Computed values

- O₃S [I-42d]: r2SCAN conventional cell volume 479.4 Å³, number of formula units Z 8
- calcium gold manganese silicide CaAuMnSi₂ [I-4m2]: r2SCAN+rVV10 conventional cell volume 180.6 Å³, number of atoms in the cell 10, volume per atom 18.06 Å³
- thortveitite-type As₂Mg₂O₇: HSE06 conventional cell volume (22 atoms) 260.3 Å³
- Hf-Rh-Cu compound Hf₃RhCu₂ [P4/mmm]: HSE06 conventional cell volume (Z = 1) 102.7 Å³, volume per atom 17.12 Å³
- Ti-Rh compound Ti₄Rh [R-3m]: MACE-MPA-0 (machine-learned potential) conventional cell volume (hexagonal axes) 239.9 Å³, number of atoms in the cell 15
- As₃GaIn₃Sb [Pm]: PBEsol conventional cell volume 226.6 Å³, number of atoms in the cell 8
- tin sulfide Sn₆S [P-31c]: GFN1-xTB (tight binding) conventional cell volume (Z = 2) 279.7 Å³
- Sn3Si [I-42d]: r2SCAN conventional cell volume 394.6 Å³, number of atoms in the cell 16, volume per atom 24.66 Å³
- In₂Ir₂PdZnZr₃ [Amm2]: PBEsol conventional cell volume 324.9 Å³, number of atoms in the cell 18
- delafossite CuEuO₂: r2SCAN conventional cell volume (hexagonal axes, 12 atoms) 196.4 Å³, volume per atom 16.37 Å³
- TiW3 [Fm-3m]: r2SCAN conventional cell volume 252.3 Å³, number of atoms in the cell 16
- Pt-Tl compound PtTl₄ [Im-3m]: PBEsol conventional cell volume (10 atoms) 280.8 Å³
- C₂CuO₆Rb₂ [C2/m]: r2SCAN conventional cell volume 337.5 Å³, number of formula units Z 2
- AlGa₅N₂Sb₄ [P3m1]: PBEsol conventional cell volume (12 atoms) 271.1 Å³, volume per atom 22.59 Å³
- MgGeAs2 [I-42d]: SevenNet-0 (machine-learned potential) conventional cell volume (Z = 4) 408.5 Å³
- gallium aluminum oxide Ga₃AlO₆ [Cm]: CHGNet 0.3.0 (machine-learned potential) conventional cell volume (20 atoms) 210.8 Å³
- Br₂CaClIn [Cmcm]: PET-OMAD-S (machine-learned potential) conventional cell volume (Z = 4) 596.1 Å³, volume per atom 29.80 Å³
- AlAs₆Ga₇P₂ [R3]: PET-OMAD-S (machine-learned potential) conventional cell volume (hexagonal axes) 971.8 Å³, number of formula units Z 3
- CsGeBr3 [P4/mmm]: PBEsol+D3 conventional cell volume (Z = 1) 164.4 Å³, volume per atom 32.88 Å³
- CGeSi₂ [Cm]: PBEsol conventional cell volume (16 atoms) 238.5 Å³
- molybdenum cobalt silicide MoCo₃Si₅ [P3m1]: r2SCAN conventional cell volume 117.5 Å³, number of atoms in the cell 9
- LaYTa2O8 [C2]: MACE-MPA-0 (machine-learned potential) conventional cell volume (Z = 2) 320.3 Å³
- CaGeO₈P₂ [C2/m]: PBEsol conventional cell volume 277.4 Å³, number of formula units Z 2
- niobium vanadium tin oxide NbV₂SnO₈ [Immm]: r2SCAN conventional cell volume (Z = 2) 263.7 Å³
- sodium calcium nitride NaCa₂N [P6₃/mmc]: r2SCAN conventional cell volume 216.3 Å³, number of atoms in the cell 8
- kesterite Ag₂GeS₄Zn [I-4]: r2SCAN conventional cell volume 344.0 Å³, number of atoms in the cell 16
- MnIr2 [Cmmm]: r2SCAN conventional cell volume (Z = 4) 166.1 Å³
- Mn3Fe2Ni [Pmm2]: MEAM (force field) conventional cell volume 72.05 Å³, number of atoms in the cell 6, volume per atom 12.01 Å³
- diamond-cubic Ge [Fd-3m]: LDA conventional cell volume 174.7 Å³, number of atoms in the cell 8
- Dy-Co-In compound Dy₂Co₇In₁₆ [Cmmm]: PBE conventional cell volume 1018 Å³, number of formula units Z 2, volume per atom 20.35 Å³
- calcium iridium silicide CaIr₂Si₂ [Pnma]: r2SCAN conventional cell volume (20 atoms) 363.6 Å³
- barium indium arsenide BaIn₂As₂ [R-3m]: r2SCAN conventional cell volume (hexagonal axes) 455.4 Å³, number of formula units Z 3, volume per atom 30.36 Å³